When MgFeTiO4 (space group P4122) is calculated with r2SCAN+U, the gap slope with pressure is -11.1 meV/GPa, the calculated gap slope with log volume is 1.81 eV, the calculated least direct gap slope with log volume is 2.05 eV, the log moment slope with log volume is 0.03 and the hydrostatic bulk modulus is 163 GPa.